Computed values

Within PET-MAD-S 1.6 (machine-learned potential), ZrTiN2H2 [P4mm, No. 99] is found to have a unit cell volume of 64.30 Å³ and a number of formula units Z of 1.
Within DFT-PBEsol, FeCu8 [I4/mmm, No. 139] is found to have a cell volume (Z = 2) of 205.3 Å³ and a volume per atom of 11.41 Å³.
Sc7Zr2S11 [P-1, No. 2] was studied in r²SCAN+rVV10, where its volume of the conventional unit cell (20 atoms) equals 379.2 Å³.
HgPb2I4 [C2/m, No. 12] was studied in rev-vdW-DF2, where its cell volume V (14 atoms) equals 690.4 Å³ and its volume per atom equals 49.32 Å³.
Within DFT-HSE06, K4Au2O [I4/mmm, No. 139] is found to have a conventional cell volume (Z = 2) of 468.9 Å³ and a volume per atom of 33.49 Å³.
Ge13Si3 [Cm, No. 8] was studied in DFT-PBE, where its unit cell volume equals 743.3 Å³ and its number of formula units Z equals 2.
HgCuSe2 [P3m1, No. 156] was studied in DFT-r2SCAN, where its conventional cell volume (8 atoms) equals 194.4 Å³.
CoNi3Ga4Ge4 [I-42m, No. 121] was studied in PET-OMat-S (machine-learned potential), where its cell volume V (Z = 2) equals 356.1 Å³.
Within PET-OMAD-S (machine-learned potential), TaNbSi [Fmmm, No. 69] is found to have a unit cell volume (24 atoms) of 382.1 Å³.
Bi2Te3 [R-3m] was studied in MACE-MPA-0+D3(BJ) (machine-learned potential), where its conventional cell volume (hexagonal axes, 15 atoms) equals 508.2 Å³.
β-tin elemental silicon [I41/amd, No. 141] was studied in GFN1-xTB (tight binding), where its volume of the conventional unit cell equals 67.30 Å³, its number of atoms in the cell equals 4 and its volume per atom equals 16.82 Å³.
ordered LiGa0.5Al0.5Te2 [I-4, No. 82] was studied in PET-MAD-S 1.6 (machine-learned potential), where its conventional cell volume (16 atoms) equals 480.0 Å³ and its volume per atom equals 30.00 Å³.
Within DFT-HSE06, Sr2CaPdAl3Ge2 [Amm2, No. 38] is found to have a volume of the conventional unit cell of 399.3 Å³ and a number of formula units Z of 2.
Within DFT-HSE06, Th2AsON [Cmmm, No. 65] is found to have a volume of the unit cell of 782.0 Å³ and a number of formula units Z of 8.
Within DFT-PBEsol, TiTaCSi [R3m, No. 160] is found to have a cell volume V (hexagonal axes, 12 atoms) of 159.0 Å³ and a volume per atom of 13.25 Å³.
Pt7Al [Fm-3m, No. 225] was studied in MACE-MPA-0 (machine-learned potential), where its unit cell volume (Z = 4) equals 491.5 Å³ and its volume per atom equals 15.36 Å³.